[LAK] NbMoPd [P4/nmm], -1% biaxial strain in the (001) plane: density of states N(E) averaged over approximately EF ± 0.2 eV = 0.587 states/eV per atom
[DFT-r2SCAN] HfVAu4 [P4/mmm, tetragonal]: density of states N(E) averaged over approximately EF ± 0.2 eV = 0.466 states/eV per atom, spin polarization around the Fermi energy = 34.75 %, Voigt–Reuss–Hill shear modulus = 52.26 GPa, E_Hill = 140.8 GPa, C11 = 180.4 GPa, C12 = 152.3 GPa
[WC] Zr2NbSb [P4/mmm, tetragonal]: density of states N(E) averaged over approximately EF ± 0.2 eV = 0.624 states/eV per atom, mean magnitude of the group velocity on the Fermi surface = 3.965 10⁵ m/s
[DFT-HSE06] BaFeSi3, (100) surface slab, about 8 Å thick (on the ordered crystal's own axes), with Ni for the outermost Fe: density of states N(E) averaged over approximately EF ± 0.2 eV = 0.378 states/eV per atom
[DFT-r2SCAN] Zr6AlC [R-3, rhombohedral], on the lattice of Zr6AlO: density of states N(E) averaged over approximately EF ± 0.2 eV = 0.927 states/eV per atom
[DFT-PBEsol] Ti3PtB4 [Pmmm, orthorhombic], on the lattice of V3PtB4: density of states N(E) averaged over approximately EF ± 0.2 eV = 0.366 states/eV per atom
[DFT-r2SCAN] Nb4CuSn [I422]: density of states N(E) averaged over approximately EF ± 0.2 eV = 0.747 states/eV per atom
[DFT-r2SCAN] HfTi2Al4 [I4/mmm, tetragonal]: density of states N(E) averaged over approximately EF ± 0.2 eV = 0.667 states/eV per atom
[DFT (LDA)] Rh4ZnGe2 [P4/mmm, tetragonal]: density of states N(E) averaged over approximately EF ± 0.2 eV = 0.328 states/eV per atom
[DFT-PBEsol] In4GaAs3Sb2 [Imm2], +0.75% biaxial strain in the (010) plane: density of states N(E) averaged over approximately EF ± 0.2 eV = 0.545 states/eV per atom, E_strain = 1.088 meV/atom, half-trace of the in-plane stress tensor (compression negative) = 1.125 GPa
[DFT-HSE06] Pb4Ge3Sn [Amm2], at 1 GPa: density of states N(E) averaged over approximately EF ± 0.2 eV = 0.156 states/eV per atom
[DFT-HSE06] Sc2AlSi2 [P4/mbm], (100) surface, 19.6 Å film: density of states N(E) averaged over approximately EF ± 0.2 eV = 0.340 states/eV per atom